First-principles data

| crystal | symmetry | system | functional | remark | result |
|---|---|---|---|---|---|
| Ba6AuAs | P-31c | - | r2SCAN | - | magnetisation 0.003 T |
| orthorhombic ScSe3Y | Pnma | at 300 K | r2SCAN | - | lattice thermal conductivity (a) 1.9 W/(m K); lattice thermal conductivity (b) 1.6 W/(m K); lattice thermal conductivity (c) 1.5 W/(m K) |
| CsH2N | P1 | - | PBEsol | without LO-TO splitting | top optical phonon 3352 cm-1 |
| tetragonal C5TaTi4 | I4/m | neutral C vacancy (next to 2 Ta and 4 Ti), 30-atom cell, from the pure elements | r2SCAN+rVV10 | - | defect formation energy 1.07 eV |
| calcite-type ferric borate | - | at 600 K | r2SCAN+U | - | frequency below which heat is carried in 100 nm grains (50%) 145 cm-1; frequency below which heat is carried in 100 nm grains (90%) 305 cm-1 |
| monoclinic C3KN3O4 | C2/m | H at an interstitial site | r2SCAN with HSE06 band edges | - | transition level above valence band (+1/0) 0.57 eV; transition level below conduction band (+1/0) 1.04 eV |
| orthorhombic GaPdSc3 | Cmcm | - | r2SCAN | - | mean Bader charge (Sc) 1.24 e; mean Bader charge (Pd) -1.93 e; mean Bader charge (Ga) -1.54 e |
| rhombohedral F6PbZn | R-3 | - | r2SCAN | - | mean electron mass 0.67 m_e |